Computed values

formula & space group & method & result \\
\hline
In5Zn2Sr & Immm & DFT-r2SCAN & unit-cell volume (16 atoms) 399.2 Å³ \\
AlGa2NAs2 & I-4m2 & rev-vdW-DF2 & unit-cell volume 229.3 Å³; number of atoms in the cell 12 \\